## rock-salt CsF (space group Fm-3m)
GGA-PBE results
unit cell volume (8 atoms): 228.4 Å³
volume per atom: 28.55 Å³

## Zr5Se8 (space group Cm, monoclinic)
r2SCAN+D4 results
volume of the conventional unit cell: 619.3 Å³
number of atoms in the cell: 26

## Y2W4Ni3C3 (space group C2/c, monoclinic)
r²SCAN results
unit-cell volume (48 atoms): 654.7 Å³
volume per atom: 13.64 Å³

## VCrCo2Si2 (space group Pmn2_1, orthorhombic)
r²SCAN results
unit-cell volume (12 atoms): 144.1 Å³
volume per atom: 12.01 Å³

## Rb6OBr4 (space group R-3c, rhombohedral)
r²SCAN results
unit cell volume (hexagonal axes, 66 atoms): 2460 Å³
volume per atom: 37.28 Å³

## ordered In0.75Ga0.25P0.75Sb0.25 (space group R3m, rhombohedral)
HSE results
volume of the conventional unit cell (hexagonal axes, 24 atoms): 634.7 Å³

## AuCrS2 (space group R3m, rhombohedral)
r²SCAN results
conventional cell volume (hexagonal axes): 217.3 Å³
number of formula units Z: 3
volume per atom: 18.11 Å³

## Pb2Sn6Se5S3 (space group Cm, monoclinic)
r2SCAN+rVV10 results
cell volume V: 845.6 Å³
number of formula units Z: 2

## In6WO12 (space group R-3)
HSE results
conventional cell volume (hexagonal axes): 699.4 Å³
number of formula units Z: 3

## AlPS3Se (space group P1, triclinic)
SevenNet-l3i5 (machine-learned potential) results
cell volume V (6 atoms): 146.3 Å³

## RuIr3 (space group Cmmm, orthorhombic)
r2SCAN+SOC results
cell volume (8 atoms): 112.2 Å³

## Sc37Si30S7 (space group Cmm2, orthorhombic)
r²SCAN results
cell volume V (Z = 2): 2793 Å³

## GeSi5 (space group P2_1/m, monoclinic)
r²SCAN results
unit cell volume: 246.4 Å³
number of formula units Z: 2
volume per atom: 20.54 Å³

## MoN (space group P6_3/mmc, hexagonal)
GGA-PBEsol results
conventional cell volume: 78.59 Å³
number of atoms in the cell: 8
volume per atom: 9.823 Å³

## Na2HfTeO6 (space group R-3)
r²SCAN results
unit cell volume (hexagonal axes): 356.1 Å³
number of atoms in the cell: 30

## PdCuSn8 (space group C222, orthorhombic)
GGA-PBEsol results
unit cell volume (Z = 2): 477.5 Å³
volume per atom: 23.87 Å³

## RbK2PbCl5 (space group Immm, orthorhombic)
r2SCAN+rVV10 results
cell volume V: 624.4 Å³
number of formula units Z: 2
volume per atom: 34.69 Å³

## Pb4HgSeTe4 (space group I4mm, tetragonal)
LDA results
cell volume V (20 atoms): 601.0 Å³
volume per atom: 30.05 Å³

## Pt3Au2 (space group P-3m1, trigonal)
r²SCAN results
cell volume: 80.75 Å³
number of atoms in the cell: 5

## HfRhGe (space group P-62m, hexagonal)
GGA-PBEsol results
cell volume: 144.3 Å³
number of formula units Z: 3

## InGaAl2P4 (space group P-42m, tetragonal)
GFN1-xTB (tight binding) results
unit cell volume: 181.5 Å³
number of formula units Z: 1

## NaCl-type SrO
PET-OMat-S (machine-learned potential) results
conventional cell volume (Z = 4): 140.9 Å³

## Y2MnNiO6 (space group P-6m2, hexagonal)
MACE-MPA-0 (machine-learned potential) results
conventional cell volume (Z = 1): 129.1 Å³

## KCu4Bi3 (space group P4/mmm, tetragonal)
WC results
volume of the conventional unit cell: 177.8 Å³
number of formula units Z: 1